Calculated properties

PtTe (R-3m); r2SCAN meta-GGA; net magnetization 0.00 Bohr magnetons per atom
FeSnIrO6 (P-31c, #163); r2SCAN+U; Pugh ratio (K/G) 2.35; longitudinal speed of sound 6.14 km/s; S-wave velocity VS 3.20 km/s; average sound velocity 3.58 km/s; Debye temperature (ΘD) 479 K; κ_min 1.4 W m-1 K-1
Li2AgSnF8 (Cmmm); r2SCAN meta-GGA; electron DOS effective mass 23 m0; effective density of states in the conduction band at room temperature 2.7e+21 cm^-3; ΔE to next CB (same spin) 2.89 eV; hole eff. mass 5.1 m0; hole density-of-states effective mass 15 m0; 300 K effective density of valence-band states NV 1.5e+21 cm^-3
La2Pd2Au3 (C2/m, #12), +1.5% biaxial strain in the (010) plane, other dimensions held; vdW-DF-cx; N(E) within ~0.2 eV of EF 0.452 states/eV per atom
Ba2YO3F (P4/nmm, #129), CB electrons; HSE06 + SOC; (S²σ/τ)_max at room temperature 4.0 ×10¹⁰ W/(m K² s); (S²σ/τ)_max at T = 600 K 8.9 ×10¹⁰ W/(m K² s); (S²σ/τ)_max at T = 900 K 15 ×10¹⁰ W/(m K² s)
ScZr2Sn2 (P4/mbm), 119Sn Mössbauer spectrum; r2SCAN meta-GGA; Sn Mössbauer isomer shift with respect to CaSnO3 or SnO2 1.73 mm/s; quadrupole splitting (QS) at the Sn site -0.74 mm/s; Sn-site Vzz 8.86 ×10²¹ V/m²; asymmetry parameter of the electric field gradient at Sn 0.15
In5S5Cl (P2_1/m, #11); r2SCAN meta-GGA; VBM-referenced center of mass of the occupied Cl 3p partial DOS -3.28 eV
Ta5NbSb2 (P-4m2, #115); r2SCAN meta-GGA; DOS at EF with SOC 0.26 per eV per atom
FrNdCdPo3 (Cmcm, #63), (010)-oriented surface; r2SCAN+rVV10 (remark: may be polar); specific surface energy 0.40 J/m^2
AgNiSbS3 (P2_12_12_1, #19), vacant S site (VS), site 4a at 0.16 0.12 0.91, in the growth that favours it most; r2SCAN with HSE06 band edges (remark: further charges may be stable); formation energy in the 0 charge state with the Fermi level at the valence band maximum 1.17 eV
CaPbTi2O6 (Amm2, #38); DFT (PBEsol) (remark: without LO-TO splitting); highest optical phonon frequency at Γ 804 cm^-1
Sr2PtGe2 (C2/m, #12); r2SCAN meta-GGA; wavelength of the dip in R(λ) 620 nm; reflectance at the dip 38 %
germanium diphosphide (Pbam, #55), H interstitial (H_{i}); HSE06 hybrid DFT; (1+/1−) thermodynamic transition level above the valence band edge 1.24 eV; (1+/1−) thermodynamic transition level below the conduction band edge 0.40 eV
LaCo2Zn2 (C2/m, #12); r2SCAN meta-GGA; Co NQCC (absolute value) 50.2 MHz; Co NQR frequency ν_NQR (highest line) 10.6 MHz; Zn-site Vzz -7.03 ×10²¹ V/m²; asymmetry parameter of the electric field gradient at Zn 0.69; Zn NQCC (absolute value) 20.7 MHz; Zn NQR frequency ν_NQR (highest line) 5.78 MHz
Zn2InPN4 (Pmn2_1, #31); r2SCAN meta-GGA; E_f -0.46 eV per atom
MgPd9Al2 (P4/mmm); r2SCAN meta-GGA; bulk elastic modulus 166 GPa
Re4Al11 (P-1, #2); r2SCAN meta-GGA; ħω_p (intraband, unscreened) 1.67 eV; minimum Drude plasma frequency over polarization directions 1.20 eV; lowest plasmon energy ħω_pl 20.14 eV; total solar absorptance of an opaque surface 57 %; light transmittance τv of a 10 nm layer 23 %; spectral width of the hyperbolic regime 0.00 eV
LiRu3C (Pm-3m, #221); DFT (PBEsol); wavenumber of the lowest-lying optical phonon at the Brillouin zone centre (negative if imaginary) -82.61 cm^-1
CeCrTiO6 (P4_2nm, #102); r2SCAN+U shifted to the HSE06 gap; calculated E_onset − Eg 0.10 eV; photon energy at which the direct absorption coefficient reaches 10 μm⁻¹ 1.96 eV; direct-transition absorption coefficient α(589 nm) 18 per μm; ideal solar cell efficiency η (thickness L = 0.5 μm, direct absorption) 25.8 %
Ca4SSe3 (Cmmm, #65), -2.4% biaxial strain in the (001) plane; r2SCAN meta-GGA; V/N 24.5 A^3/atom
Sr4Fe6O13 (Iba2, #45); r2SCAN+U; maximum magnetic moment on an individual atom 3.80 μ_B; magnetisation μ0M 0.00 T; E(lowest non-FM order) − E(FM) -213 meV per magnetic atom
Ca3CSe (Pnma, #62); r2SCAN meta-GGA; calculated direct gap Eg^dir 0.16 eV
amorphous Hf22.7Sc13.4Si4.5O29.7N29.7; r2SCAN+rVV10 (remark: a learned potential made the glass; this method failed its lab check; its conductivities tend to be low); thermal conductivity at 600 K from Allen-Feldman theory 0.934 W m-1 K-1
PdGa2Se4 (Fd-3m, #227); r2SCAN+rVV10; net magnetization 0.00 Bohr magnetons per atom
RbVH2Cl8 (P-1); r2SCAN+rVV10; mh* (12° from a) 1.9 m0; effective mass of holes at 11° to the ac-plane normal 4.8 m0; effective hole mass along a direction tilted 11° from the c axis 9.1 m0
LT-TbTiGe; r2SCAN meta-GGA; average Bader volume of Tb 19.4 Å³; average Bader volume of Ti 14.4 Å³; average Bader volume of Ge 29.7 Å³
crystalline Ir3Ni/amorphous HfO2, interfacial oxygen 2 nm⁻²; r2SCAN with HSE06 band edges (remark: a learned potential made the glass; doubtful); hole injection barrier 2.80 eV
MnCoGa (I4mm, #107); DFT (PBEsol); unit-cell parameter a 2.971 Å; mass density 8.384 g/cm3; average nearest-neighbor distance ⟨dNN⟩ 2.481 Å
Mg2ZnP2 (P3m1, #156); r2SCAN meta-GGA; me* in the ab plane 0.27 m0; c-axis electron effective mass 0.29 m0
CsKCdH4 (Cmcm); r2SCAN meta-GGA; effective mass of holes in the c direction 0.52 m0; mh* along a 1.4 m0; hole eff. mass (b direction) 5.3 m0
CaB2C2 (I4/mcm), B on C's site, in the growth that favours it most; r2SCAN with HSE06 band edges (remark: further charges may be stable); formation energy (EF = Eg/2) 2.23 eV
Ba2InO3I (P4/nmm, #129), temperature: 600, bands: hse06, carriers: holes, doping: 19; AMSET without the carriers' screening of phonons (r2SCAN's bands fitted to HSE06's, without spin-orbit coupling); Seebeck coefficient calculated with AMSET at 600 K and a hole concentration of 10¹⁹ cm⁻³ 470 μV/K; AMSET-calculated p-type power factor maximized over carrier concentration at 600 K 2.4 μW/(cm K²); peak thermoelectric power factor (PF) for holes along the most favorable axis calculated with AMSET at 600 K 3.6 μW/(cm K²); AMSET p-type PF_best/PF_worst at 600 K and the optimal doping for the best axis 19.2; p-type zT_max at 600 K for an assumed κ_lat 0.13